Simulation summary

3R-WSe2, H interstitial defect (H_i) by r2SCAN+rVV10 with HSE06 band edges -> unpaired electrons (charge +1) 0.00, unpaired electrons (charge 0) 1
SrRhN (space group P4_2/mmc, No. 131) by r2SCAN -> field gradient Vzz (Sr) -4.20 ×10²¹ V/m², field gradient's asymmetry (Sr) 0.00, quadrupole coupling size (Sr) 30.9 MHz, highest NQR line (Sr) 5.16 MHz, field gradient Vzz (Rh) -14.3 ×10²¹ V/m², field gradient's asymmetry (Rh) 0.02